Q: What does r2SCAN give for 193Ir Mössbauer spectroscopy of orthorhombic IrSc3Ge3 [Cmcm, no. 63]?
A: The isomer shift against Ir metal (Ir) is -0.06 mm/s.

Q: What does r2SCAN+U give for tetragonal NiBi2O6 [P4_2/mnm, no. 136]?
A: The electron mass (in the ab plane) is 0.54 m_e and the electron mass (along c) is 0.34 m_e.

Q: What does r2SCAN+U give for trigonal PuLaKBr6 [P-31c, no. 163]?
A: The energy of formation is -2.1 eV/atom.

Q: What does r2SCAN+rVV10 give for cubic SnInW6 [Pm-3, no. 200] (remark: doubtful: it includes the strain energy of another functional's geometry)?
A: The energy of formation is 0.4 eV/atom.

Task: estimate the PET-OMat-S (machine-learned potential) result for tetragonal FeBa2O2F2 [I4/mmm, no. 139] (at the lattice parameters of Sr2FeO2F2).
Answer: lowest optical phonon at the zone centre (negative if imaginary) 101.9 cm⁻¹

Q: What does r2SCAN+rVV10 with HSE06 band edges give for P63/mmc WSe2(0001) on P4/nmm LaOF(001)?
A: The valence offset (film less substrate) is 1.69 eV and the conduction offset (film less substrate) is -3.28 eV.

Q: What does r2SCAN give for Hf2CoCuGe2 [P3m1]?
A: The interband ε2 (3 eV) is 17 and the interband ε2 (5 eV) is 12.

Task: estimate the r2SCAN result for monoclinic Ti6N5 [C2/m, no. 12].
Answer: density of states within about 0.4 eV of the Fermi level 0.405 states/eV per atom